Calculated properties

Calculations on electrons in lucabindiite (KAs4O6Cl) with r2SCAN + spin-orbit coupling yield a maximum power factor per unit relaxation time (PF/τ) at 300 K of 14 ×10¹⁰ W/(m K² s), a maximum power factor per unit relaxation time (PF/τ) at 600 K of 38 ×10¹⁰ W/(m K² s) and a maximum power factor per unit relaxation time (PF/τ) at 900 K of 55 ×10¹⁰ W/(m K² s).
Calculations on electrons in MgS (R3m) with r2SCAN + spin-orbit coupling yield a maximum power factor per unit relaxation time (PF/τ) at 600 K of 13 ×10¹⁰ W/(m K² s) and a maximum power factor per unit relaxation time (PF/τ) at 900 K of 23 ×10¹⁰ W/(m K² s).
Calculations on electrons in Cs2Au2SnS4 (Fddd) with HSE06 + spin-orbit coupling yield a peak τ-scaled power factor σS²/τ at 300 K under the constraint abs(S) ≥ 100 μV K⁻¹ of 2.5 ×10¹⁰ W/(m K² s) and a peak τ-scaled power factor σS²/τ at 600 K under the constraint abs(S) ≥ 100 μV K⁻¹ of 8.4 ×10¹⁰ W/(m K² s).
With r2SCAN + spin-orbit coupling, we obtain for electrons in Bi2PdO4 (P4/ncc) (remark: The undoped crystal's own electrons and holes change the coefficient by 10 μV/K or more up to 10¹⁹ per cm³ at 300 K, up to 10²⁰ at 600 K and up to 10²⁰ at 900 K, and the second set's often at heavier doping and lower temperature too. Those values, of which some even have their sign reversed, hang on the gap, and on giving electrons and holes the same relaxation time. r2SCAN usually makes a gap too narrow. HSE06 gives these bands a gap of 1.43 eV) a maximum power factor per unit relaxation time (PF/τ) at 300 K of 6.7 ×10¹⁰ W/(m K² s), a maximum power factor per unit relaxation time (PF/τ) at 600 K of 19 ×10¹⁰ W/(m K² s) and a maximum power factor per unit relaxation time (PF/τ) at 900 K of 30 ×10¹⁰ W/(m K² s).
Calculations on holes in pyrochlore Nd2Pt2O7 with HSE06 yield a maximum power factor per unit relaxation time (PF/τ) at 300 K of 25 ×10¹⁰ W/(m K² s), a maximum power factor per unit relaxation time (PF/τ) at 600 K of 34 ×10¹⁰ W/(m K² s) and a maximum power factor per unit relaxation time (PF/τ) at 900 K of 36 ×10¹⁰ W/(m K² s).
With r2SCAN + spin-orbit coupling, we obtain for electrons in Cu2ZnSiSe4 (Pmn2_1) a maximum power factor per unit relaxation time (PF/τ) at 300 K of 3.3 ×10¹⁰ W/(m K² s), a maximum power factor per unit relaxation time (PF/τ) at 600 K of 13 ×10¹⁰ W/(m K² s) and a maximum power factor per unit relaxation time (PF/τ) at 900 K of 29 ×10¹⁰ W/(m K² s).
Calculations on holes in BiAuOS (C2/m) with HSE06 + spin-orbit coupling yield a maximum power factor per unit relaxation time (PF/τ) at 300 K of 11 ×10¹⁰ W/(m K² s), a maximum power factor per unit relaxation time (PF/τ) at 600 K of 25 ×10¹⁰ W/(m K² s) and a maximum power factor per unit relaxation time (PF/τ) at 900 K of 40 ×10¹⁰ W/(m K² s).
With HSE06 + spin-orbit coupling, we obtain for holes in Sr3AlHO4 (I4/mcm) a peak τ-scaled power factor σS²/τ at 300 K under the constraint abs(S) ≥ 100 μV K⁻¹ of 13 ×10¹⁰ W/(m K² s).
With HSE06 + spin-orbit coupling, we obtain for electrons in Ca2V2O7 (C2/m) a maximum power factor per unit relaxation time (PF/τ) at 300 K of 12 ×10¹⁰ W/(m K² s), a maximum power factor per unit relaxation time (PF/τ) at 600 K of 19 ×10¹⁰ W/(m K² s) and a maximum power factor per unit relaxation time (PF/τ) at 900 K of 19 ×10¹⁰ W/(m K² s).
Calculations on electrons in Nd2O2Te (I4/mmm) with r2SCAN + spin-orbit coupling yield a maximum power factor per unit relaxation time (PF/τ) at 300 K of 16 ×10¹⁰ W/(m K² s), a maximum power factor per unit relaxation time (PF/τ) at 600 K of 30 ×10¹⁰ W/(m K² s) and a maximum power factor per unit relaxation time (PF/τ) at 900 K of 44 ×10¹⁰ W/(m K² s).
With HSE06 + spin-orbit coupling, we obtain for electrons in InF3 (Pm-3m) a maximum power factor per unit relaxation time (PF/τ) at 300 K of 2.7 ×10¹⁰ W/(m K² s), a maximum power factor per unit relaxation time (PF/τ) at 600 K of 7.7 ×10¹⁰ W/(m K² s) and a maximum power factor per unit relaxation time (PF/τ) at 900 K of 14 ×10¹⁰ W/(m K² s).
Calculations on electrons in Ge3(PO4)F3 (P1) with HSE06 + spin-orbit coupling yield a maximum power factor per unit relaxation time (PF/τ) at 300 K of 14 ×10¹⁰ W/(m K² s), a maximum power factor per unit relaxation time (PF/τ) at 600 K of 29 ×10¹⁰ W/(m K² s) and a maximum power factor per unit relaxation time (PF/τ) at 900 K of 33 ×10¹⁰ W/(m K² s).
Calculations on electrons in SrV2O2F8 (C2/m) with HSE06 + spin-orbit coupling (remark: The electrons are so heavy that they may hop rather than move in bands, which the calculation assumes) yield a maximum power factor per unit relaxation time (PF/τ) at 300 K of 5.7 ×10¹⁰ W/(m K² s), a maximum power factor per unit relaxation time (PF/τ) at 600 K of 4.3 ×10¹⁰ W/(m K² s) and a maximum power factor per unit relaxation time (PF/τ) at 900 K of 3.1 ×10¹⁰ W/(m K² s).
With r2SCAN + spin-orbit coupling, we obtain for holes in BiScTe3 (R3m) (remark: The undoped crystal's own electrons and holes change the coefficient by 10 μV/K or more up to 10¹⁹ per cm³ at 300 K, up to 10¹⁹ at 600 K and up to 10²⁰ at 900 K, and the second set's often at heavier doping and lower temperature too. Those values hang on the gap, and on giving electrons and holes the same relaxation time. r2SCAN usually makes a gap too narrow. HSE06 gives these bands a gap of 0.02 eV) a maximum power factor per unit relaxation time (PF/τ) at 300 K of 5.4 ×10¹⁰ W/(m K² s), a maximum power factor per unit relaxation time (PF/τ) at 600 K of 16 ×10¹⁰ W/(m K² s) and a maximum power factor per unit relaxation time (PF/τ) at 900 K of 28 ×10¹⁰ W/(m K² s).
With HSE06 + spin-orbit coupling, we obtain for electrons in ZrSnO3 (R-3) a maximum power factor per unit relaxation time (PF/τ) at 300 K of 33 ×10¹⁰ W/(m K² s), a maximum power factor per unit relaxation time (PF/τ) at 600 K of 52 ×10¹⁰ W/(m K² s) and a maximum power factor per unit relaxation time (PF/τ) at 900 K of 67 ×10¹⁰ W/(m K² s).
With r2SCAN + spin-orbit coupling, we obtain for holes in Zn6VO4(PO4)3 (P1) (remark: The holes are so heavy that they may hop rather than move in bands, which the calculation assumes) a maximum power factor per unit relaxation time (PF/τ) at 300 K of 7.0 ×10¹⁰ W/(m K² s), a maximum power factor per unit relaxation time (PF/τ) at 600 K of 8.4 ×10¹⁰ W/(m K² s) and a maximum power factor per unit relaxation time (PF/τ) at 900 K of 8.2 ×10¹⁰ W/(m K² s).
Calculations on holes in Ag2ZnAlF7 (Imma) with HSE06 + spin-orbit coupling (remark: The holes are so heavy that they may hop rather than move in bands, which the calculation assumes) yield a maximum power factor per unit relaxation time (PF/τ) at 300 K of 3.7 ×10¹⁰ W/(m K² s), a maximum power factor per unit relaxation time (PF/τ) at 600 K of 3.2 ×10¹⁰ W/(m K² s) and a maximum power factor per unit relaxation time (PF/τ) at 900 K of 2.8 ×10¹⁰ W/(m K² s).
Calculations on holes in KAuCl4 (P21/c) with HSE06 + spin-orbit coupling yield a maximum power factor per unit relaxation time (PF/τ) at 300 K of 5.0 ×10¹⁰ W/(m K² s), a maximum power factor per unit relaxation time (PF/τ) at 600 K of 5.9 ×10¹⁰ W/(m K² s) and a maximum power factor per unit relaxation time (PF/τ) at 900 K of 6.5 ×10¹⁰ W/(m K² s).
Calculations on holes in Sr4Bi2O (I4/mmm) with HSE06 + spin-orbit coupling yield a maximum power factor per unit relaxation time (PF/τ) at 300 K of 4.7 ×10¹⁰ W/(m K² s), a maximum power factor per unit relaxation time (PF/τ) at 600 K of 13 ×10¹⁰ W/(m K² s) and a maximum power factor per unit relaxation time (PF/τ) at 900 K of 20 ×10¹⁰ W/(m K² s).
With HSE06 + spin-orbit coupling, we obtain for electrons in AgBiTe2 (R-3m) a maximum power factor per unit relaxation time (PF/τ) at 300 K of 21 ×10¹⁰ W/(m K² s), a maximum power factor per unit relaxation time (PF/τ) at 600 K of 66 ×10¹⁰ W/(m K² s) and a maximum power factor per unit relaxation time (PF/τ) at 900 K of 120 ×10¹⁰ W/(m K² s).
With HSE06 + spin-orbit coupling, we obtain for electrons in Sr2PtTiO6 (I4/m) a peak τ-scaled power factor σS²/τ at 300 K under the constraint abs(S) ≥ 100 μV K⁻¹ of 15 ×10¹⁰ W/(m K² s).
With r2SCAN + spin-orbit coupling, we obtain for electrons in PrAuGe (P6_3mc) (remark: The undoped crystal's own electrons and holes change the coefficient by 10 μV/K or more up to 10²¹ per cm³ at 300 K, up to 10²¹ at 600 K and up to 10²¹ at 900 K, and the second set's often at heavier doping and lower temperature too. Those values hang on the overlap, and on giving electrons and holes the same relaxation time. r2SCAN can close a real gap. In the DFT code and without spin-orbit coupling, HSE06 gives these bands no gap) a maximum power factor per unit relaxation time (PF/τ) at 300 K of 1.0 ×10¹⁰ W/(m K² s), a maximum power factor per unit relaxation time (PF/τ) at 600 K of 3.8 ×10¹⁰ W/(m K² s) and a maximum power factor per unit relaxation time (PF/τ) at 900 K of 6.4 ×10¹⁰ W/(m K² s).
With r2SCAN + spin-orbit coupling, we obtain for electrons in Hf3O3N2 (Cm) a maximum power factor per unit relaxation time (PF/τ) at 300 K of 10 ×10¹⁰ W/(m K² s), a maximum power factor per unit relaxation time (PF/τ) at 600 K of 20 ×10¹⁰ W/(m K² s) and a maximum power factor per unit relaxation time (PF/τ) at 900 K of 28 ×10¹⁰ W/(m K² s).
With r2SCAN + spin-orbit coupling, we obtain for holes in Hg2Ge2AsP3 (C2) (remark: The undoped crystal's own electrons and holes change the coefficient by 10 μV/K or more up to 10¹⁸ per cm³ at 300 K, up to 10¹⁹ at 600 K and up to 10¹⁹ at 900 K, and the second set's often at heavier doping and lower temperature too. Those values, of which some even have their sign reversed, hang on the gap, and on giving electrons and holes the same relaxation time. r2SCAN usually makes a gap too narrow. HSE06 gives these bands a gap of 0.49 eV) a maximum power factor per unit relaxation time (PF/τ) at 300 K of 8.3 ×10¹⁰ W/(m K² s), a maximum power factor per unit relaxation time (PF/τ) at 600 K of 29 ×10¹⁰ W/(m K² s) and a maximum power factor per unit relaxation time (PF/τ) at 900 K of 53 ×10¹⁰ W/(m K² s).